Calculated properties

Calculations on tetragonal In3TaZr4 (I4/mmm, No. 139) with r2SCAN meta-GGA yield a resistivity × MFP, worst axis of 56.0 ×10⁻¹⁶ Ω m².

With r2SCAN meta-GGA, we obtain for hexagonal Ga3Ag2Ca (P6/mmm, No. 191) a resistivity × MFP, worst axis of 14.1 ×10⁻¹⁶ Ω m².

Calculations on rhombohedral InSc2N (R-3m, No. 166) with r2SCAN meta-GGA yield a resistivity × MFP, worst axis of 28.1 ×10⁻¹⁶ Ω m².

Calculations on LaMg5Ni (Cmcm) with r2SCAN meta-GGA yield a resistivity × MFP, worst axis of 64.3 ×10⁻¹⁶ Ω m².

Calculations on tetragonal CrCu4S4 (I-42m, No. 121) with r2SCAN meta-GGA yield a resistivity × MFP, worst axis of 144 ×10⁻¹⁶ Ω m² and a degree of transport spin polarisation of 100 %.

Calculations on orthorhombic IrRu3 (Pmm2, No. 25) with r2SCAN meta-GGA yield a resistivity × MFP, worst axis of 5.93 ×10⁻¹⁶ Ω m².

With r2SCAN meta-GGA, we obtain for CoPTe (Pmn21) a resistivity × MFP, worst axis of 118 ×10⁻¹⁶ Ω m².

With r2SCAN meta-GGA, we obtain for orthorhombic Rh2Sc7Te2 (Imm2, No. 44) a resistivity × MFP, worst axis of 81.6 ×10⁻¹⁶ Ω m².

With r2SCAN meta-GGA, we obtain for Ba2Rh3PtSb4 (P-4m2) a resistivity × MFP, worst axis of 50.2 ×10⁻¹⁶ Ω m².

Calculations on tetragonal PtPd3Ca2Ge4 (P-4m2, No. 115) with r2SCAN meta-GGA yield a resistivity × MFP, worst axis of 40.1 ×10⁻¹⁶ Ω m².

Calculations on MgTi5Mn4 (P4/mmm) with r2SCAN meta-GGA yield a resistivity × MFP, worst axis of 43.6 ×10⁻¹⁶ Ω m² and a degree of transport spin polarisation of -35 %.

With r2SCAN meta-GGA, we obtain for PuAl4 (Imma) a resistivity × MFP, worst axis of 39.3 ×10⁻¹⁶ Ω m².

With r2SCAN meta-GGA, we obtain for rhombohedral CuPd8Y3 (R3m, No. 160) a resistivity × MFP, worst axis of 20.6 ×10⁻¹⁶ Ω m².

With r2SCAN meta-GGA, we obtain for monoclinic Pt2CaGe3 (C2/m, No. 12) a resistivity × MFP, worst axis of 55.3 ×10⁻¹⁶ Ω m².

With r2SCAN meta-GGA, we obtain for tetragonal Al3Au5 (P4/mmm, No. 123) a resistivity × MFP, worst axis of 30.0 ×10⁻¹⁶ Ω m².

Calculations on orthorhombic RhCaSr2 (Cmcm, No. 63) with r2SCAN+rVV10 yield a resistivity × MFP, worst axis of 32.1 ×10⁻¹⁶ Ω m².

Calculations on monoclinic ordered AuIn0.5Ga0.5 (P21/m, No. 11) with r2SCAN meta-GGA yield a resistivity × MFP, worst axis of 15.3 ×10⁻¹⁶ Ω m².

With r2SCAN meta-GGA, we obtain for MgCu2Zn (P4/mmm) a resistivity × MFP, worst axis of 8.80 ×10⁻¹⁶ Ω m².

With r2SCAN meta-GGA, we obtain for rhombohedral AuPt2RhBa6 (R3, No. 146) a resistivity × MFP, worst axis of 49.8 ×10⁻¹⁶ Ω m² and a degree of transport spin polarisation of -18 %.

With r2SCAN+rVV10, we obtain for monoclinic AgLa4Te2Se (P2/m, No. 10) a resistivity × MFP, worst axis of 39.0 ×10⁻¹⁶ Ω m² and a degree of transport spin polarisation of -10 %.

Calculations on orthorhombic Pt2Ni3La (Cmmm, No. 65) with r2SCAN meta-GGA yield a resistivity × MFP, worst axis of 16.7 ×10⁻¹⁶ Ω m² and a degree of transport spin polarisation of -1 %.

Calculations on Pd12Au3Ge (P4/mmm) with r2SCAN meta-GGA yield a resistivity × MFP, worst axis of 10.6 ×10⁻¹⁶ Ω m² and a degree of transport spin polarisation of 3 %.

With r2SCAN meta-GGA, we obtain for tetragonal AgPt6Ni (P4/mmm, No. 123) a resistivity × MFP, worst axis of 9.89 ×10⁻¹⁶ Ω m².

With r2SCAN meta-GGA, we obtain for orthorhombic MoTaTi2 (Immm, No. 71) a resistivity × MFP, worst axis of 14.4 ×10⁻¹⁶ Ω m².